| crystal | symmetry | system | theory | result |
|---|---|---|---|---|
| MnSc2S4 | C2/m | absolute temperature 600 K | r2SCAN meta-GGA | a-axis lattice thermal conductivity 1.3 W/(m K); b-axis lattice thermal conductivity 2.3 W/(m K); κL,c 1.8 W/(m K) |
| Bi2MgSnO6 | R3 | absolute temperature 300 K | r2SCAN meta-GGA | a-axis lattice thermal conductivity 3.6 W/(m K); b-axis lattice thermal conductivity 3.6 W/(m K); κL,c 3.8 W/(m K) |
| CaZnSbF | P4/nmm | absolute temperature 300 K | r2SCAN meta-GGA | a-axis lattice thermal conductivity 2.3 W/(m K); b-axis lattice thermal conductivity 2.3 W/(m K); κL,c 1.3 W/(m K) |
| InS (indium monosulfide) | Pnnm | absolute temperature 300 K | r2SCAN meta-GGA | a-axis lattice thermal conductivity 3.1 W/(m K); b-axis lattice thermal conductivity 6.5 W/(m K); κL,c 8.8 W/(m K) |
| Ge3Si | P-4m2 | at 600 K | r2SCAN meta-GGA | κ_lat 26 W/(m K); lattice thermal conductivity without isotope scattering 28 W/(m K); phonon thermal conductivity κph in grains of size 100 nm 11 W/(m K); phononic thermal diffusivity 14 mm²/s; heat capacity at constant volume (Cv) 1.82 MJ/(m³ K); specific-heat-weighted anharmonic phonon linewidth in percent of frequency 0.81 |
| CuCoV4O12 | P1 | absolute temperature 300 K | r2SCAN+U | κ_lat 2.2 W/(m K); lattice thermal conductivity without isotope scattering 2.2 W/(m K); phonon thermal conductivity κph in grains of size 100 nm 1.9 W/(m K); phononic thermal diffusivity 0.94 mm²/s; heat capacity at constant volume (Cv) 2.31 MJ/(m³ K); specific-heat-weighted anharmonic phonon linewidth in percent of frequency 4.5 |
| AgCrZrS4 | Imma | absolute temperature 600 K | r2SCAN meta-GGA | a-axis lattice thermal conductivity 1.3 W/(m K); b-axis lattice thermal conductivity 1.3 W/(m K); κL,c 0.87 W/(m K) |
| Ba2YAlS5 | Cmc21 | absolute temperature 300 K | r2SCAN+rVV10 | κ_lat 2.8 W/(m K); lattice thermal conductivity without isotope scattering 2.8 W/(m K); phonon thermal conductivity κph in grains of size 100 nm 1.9 W/(m K); phononic thermal diffusivity 1.9 mm²/s; heat capacity at constant volume (Cv) 1.46 MJ/(m³ K); specific-heat-weighted anharmonic phonon linewidth in percent of frequency 1.4 |
| Zn3InGaO6 | R3m | absolute temperature 600 K | r2SCAN meta-GGA | a-axis lattice thermal conductivity 12 W/(m K); b-axis lattice thermal conductivity 12 W/(m K); κL,c 6.3 W/(m K) |
| MgAgAs-type LuNiSb | - | absolute temperature 600 K | r2SCAN meta-GGA | κ_lat 5.3 W/(m K); lattice thermal conductivity without isotope scattering 5.4 W/(m K); phonon thermal conductivity κph in grains of size 100 nm 3.8 W/(m K); phononic thermal diffusivity 2.6 mm²/s; heat capacity at constant volume (Cv) 2.04 MJ/(m³ K); specific-heat-weighted anharmonic phonon linewidth in percent of frequency 1.9 |
| RbLaW2O8 (rubidium lanthanum tungstate) | C2/m | absolute temperature 600 K | r2SCAN meta-GGA | κ_lat 1.4 W/(m K); lattice thermal conductivity without isotope scattering 1.4 W/(m K); phonon thermal conductivity κph in grains of size 100 nm 1.2 W/(m K); phononic thermal diffusivity 0.53 mm²/s; heat capacity at constant volume (Cv) 2.59 MJ/(m³ K); specific-heat-weighted anharmonic phonon linewidth in percent of frequency 5.2 |
| TbScO3 (terbium scandate) | Pnma | absolute temperature 600 K | r2SCAN meta-GGA | κ_lat 2.0 W/(m K); lattice thermal conductivity without isotope scattering 2.0 W/(m K); phonon thermal conductivity κph in grains of size 100 nm 1.7 W/(m K); phononic thermal diffusivity 0.62 mm²/s; heat capacity at constant volume (Cv) 3.16 MJ/(m³ K); specific-heat-weighted anharmonic phonon linewidth in percent of frequency 7.2 |